{"compound": "TaVSi", "space_group": "Pnma", "method": "r²SCAN", "volume of the conventional unit cell [Å³]": 173.6, "number of atoms in the cell": 12, "volume per atom [Å³]": 14.47}
{"compound": "CuSiO", "space_group": "C2", "method": "r²SCAN", "volume of the conventional unit cell (Z = 52) [Å³]": 1992, "volume per atom [Å³]": 12.77}
{"compound": "Y6GeBi2Te3", "space_group": "C2/m, monoclinic", "method": "r²SCAN+rVV10", "volume of the conventional unit cell (Z = 2) [Å³]": 702.0}
{"compound": "TaHf2Se3Te3", "space_group": "P3m1, trigonal", "method": "r²SCAN+D3(BJ)", "volume of the conventional unit cell (Z = 1) [Å³]": 239.4, "volume per atom [Å³]": 26.60}
{"compound": "Li8Ag4BiSb3", "space_group": "P-43m", "method": "GGA-PBEsol", "volume of the conventional unit cell (16 atoms) [Å³]": 286.3, "volume per atom [Å³]": 17.89}
{"compound": "AlFeLa2O6", "space_group": "P4/mmm, tetragonal", "method": "MACE-MPA-0 (machine-learned potential)", "volume of the conventional unit cell (Z = 1) [Å³]": 116.7}
{"compound": "Ca2Cu2Ga", "space_group": "Immm", "method": "r²SCAN+D3(BJ)-ATM", "volume of the conventional unit cell (Z = 2) [Å³]": 201.3}
{"compound": "TaSr2BaN3", "space_group": "Amm2, orthorhombic", "method": "HSE", "volume of the conventional unit cell [Å³]": 592.4, "number of formula units Z": 4}